DFT results

1. LiAmTi2O6 [No. 26]: r²SCAN unsigned on-site spin magnetic moment (Am, w/ SOC) 5.17 μB
2. V2Co2Ir [P4/mbm]: r²SCAN unsigned on-site spin magnetic moment (Co, w/ SOC) 0.75 μB
3. Ba2CePaP4 [No. 10]: r2SCAN+rVV10 unsigned on-site spin magnetic moment (Ce, w/ SOC) 0.80 μB, net spin moment with SOC 0.84 μB per formula unit
4. HgMnTeO6 [No. 149]: r2SCAN+U unsigned on-site spin magnetic moment (Mn, w/ SOC) 2.63 μB, net spin moment with SOC 3.00 μB per formula unit
5. UHTe2 [No. 160]: r2SCAN+rVV10 unsigned on-site spin magnetic moment (U, w/ SOC) 1.15 μB
6. NiSnF4 [No. 2]: r2SCAN+U unsigned on-site spin magnetic moment (Ni, w/ SOC) 1.75 μB
7. Fr2U2S5 [No. 64]: r2SCAN+rVV10 unsigned on-site spin magnetic moment (U, w/ SOC) 1.73 μB
8. GdI3 [R-3]: r2SCAN+rVV10 unsigned on-site spin magnetic moment (Gd, w/ SOC) 6.98 μB
9. Na2U(PO4)2 [P-3]: r2SCAN+U unsigned on-site spin magnetic moment (U, w/ SOC) 1.62 μB, net spin moment with SOC 1.90 μB per formula unit
10. Hf2Fe2In [No. 65]: r²SCAN unsigned on-site spin magnetic moment (Hf, w/ SOC) 0.23 μB, unsigned on-site spin magnetic moment (Fe, w/ SOC) 2.13 μB, net spin moment with SOC 3.28 μB per formula unit
11. TiRhPtSn [No. 119]: r²SCAN unsigned on-site spin magnetic moment (Ti, w/ SOC) 0.40 μB, unsigned on-site spin magnetic moment (Rh, w/ SOC) 0.26 μB, net spin moment with SOC 0.86 μB per formula unit
12. PuTcB4 [No. 55]: r²SCAN unsigned on-site spin magnetic moment (Pu, w/ SOC) 3.91 μB
13. Mg2InNpO6 [R3]: r²SCAN unsigned on-site spin magnetic moment (Np, w/ SOC) 1.63 μB, net spin moment with SOC 1.79 μB per formula unit
14. RaCuO2 [No. 63]: r2SCAN+U unsigned on-site spin magnetic moment (Cu, w/ SOC) 0.54 μB
15. ZnNi2WO6 [R3]: r2SCAN+U unsigned on-site spin magnetic moment (Ni, w/ SOC) 1.67 μB
16. Cs2CeAcS4 [No. 10]: r2SCAN+rVV10 unsigned on-site spin magnetic moment (Ce, w/ SOC) 0.99 μB, net spin moment with SOC 0.99 μB per formula unit